r²SCAN run on U3Pt4 in R-3 finished: uranium 6d occupation number per atom = 2.6, U 6d-band center vs. E_F (occupied states) = -3.32 eV, uranium 5f occupation number per atom = 2.9, U 5f-band center vs. E_F (occupied states) = -0.79 eV, platinum 5d occupation number per atom = 8.8, Pt 5d-band center vs. E_F (occupied states) = -3.78 eV
r²SCAN run on Ca2MnNi2 in C2/m finished: manganese 3d occupation number per atom = 5.6, Mn 3d-band center vs. E_F (occupied states) = -3.23 eV, nickel 3d occupation number per atom = 9.0, Ni 3d-band center vs. E_F (occupied states) = -1.68 eV
r²SCAN run on BaSr4Zn5 in P4/mmm finished: barium 5p occupation number per atom = 6.0, Ba 5p-band center vs. E_F (occupied states) = -14.03 eV, zinc 3d occupation number per atom = 10, Zn 3d-band center vs. E_F (occupied states) = -7.20 eV
r²SCAN run on SrPtGaGe2 in I-4m2 finished: platinum 5d occupation number per atom = 9.1, Pt 5d-band center vs. E_F (occupied states) = -3.47 eV, gallium 4s occupation number per atom = 1.1, Ga 4s-band center vs. E_F (occupied states) = -7.02 eV, gallium 4p occupation number per atom = 2.2, Ga 4p-band center vs. E_F (occupied states) = -4.63 eV
r²SCAN run on BaPdSn2Si in I4mm finished: barium 5p occupation number per atom = 6.0, Ba 5p-band center vs. E_F (occupied states) = -13.62 eV, palladium 4d occupation number per atom = 9.4, Pd 4d-band center vs. E_F (occupied states) = -3.50 eV, tin 5s occupation number per atom = 1.6, Sn 5s-band center vs. E_F (occupied states) = -7.07 eV
r²SCAN run on CdSO4·H2O in P21/c finished: oxygen 2p occupation number per atom = 5.0, centre of gravity of the occupied O 2p states with respect to the top of the valence band = -3.12 eV
r²SCAN run on Na2BiNpO6 in P21/c finished: neptunium 5f occupation number per atom = 3.5, centre of gravity of the occupied Np 5f states with respect to the top of the valence band = -2.70 eV, oxygen 2p occupation number per atom = 4.7, centre of gravity of the occupied O 2p states with respect to the top of the valence band = -2.77 eV
r2SCAN+rVV10 run on K3SmAs2S8 in C2/c finished: sulfur 3p occupation number per atom = 4.7, centre of gravity of the occupied S 3p states with respect to the top of the valence band = -1.89 eV
r2SCAN+rVV10 run on Sr3CaNi2 in C2/m finished: nickel 3d occupation number per atom = 9.1, Ni 3d-band center vs. E_F (occupied states) = -1.68 eV
r2SCAN+U run on CuIn2GeO6 in P1 finished: copper 3d occupation number per atom = 9.2, centre of gravity of the occupied Cu 3d states with respect to the top of the valence band = -3.22 eV, indium 5s occupation number per atom = 0.6, centre of gravity of the occupied In 5s states with respect to the top of the valence band = -5.01 eV, indium 5p occupation number per atom = 0.7, centre of gravity of the occupied In 5p states with respect to the top of the valence band = -3.41 eV
r²SCAN run on Li3In(BO3)2 in P21/c finished: indium 5s occupation number per atom = 0.5, centre of gravity of the occupied In 5s states with respect to the top of the valence band = -5.29 eV, indium 5p occupation number per atom = 0.8, centre of gravity of the occupied In 5p states with respect to the top of the valence band = -3.68 eV, boron 2p occupation number per atom = 1.0, centre of gravity of the occupied B 2p states with respect to the top of the valence band = -4.18 eV
r2SCAN+U run on Sr6PuO8 in Fm-3m finished: plutonium 6d occupation number per atom = 1.5, centre of gravity of the occupied Pu 6d states with respect to the top of the valence band = -3.27 eV, plutonium 5f occupation number per atom = 4.8, centre of gravity of the occupied Pu 5f states with respect to the top of the valence band = -1.14 eV, oxygen 2p occupation number per atom = 5.2, centre of gravity of the occupied O 2p states with respect to the top of the valence band = -2.46 eV